Computed values

SevenNet-l3i5 (machine-learned potential) predicts that SiO2 [I-4m2] has a unit cell volume of 641.2 Å³ and a number of atoms in the cell of 30.

r2SCAN+U+rVV10 gives brandtite (Ca2Mn(AsO4)2·2H2O) a volume of the unit cell (Z = 2) of 405.8 Å³.

MACE-MPA-0 (machine-learned potential) gives triclinic Cs2Hg3Zr2S8 [P-1, triclinic] a cell volume V (15 atoms) of 491.5 Å³.

MACE-MPA-0 (machine-learned potential) gives orthorhombic FeCdIn8 [C222, orthorhombic] a volume of the conventional unit cell of 513.5 Å³, a number of formula units Z of 2 and a volume per atom of 25.68 Å³.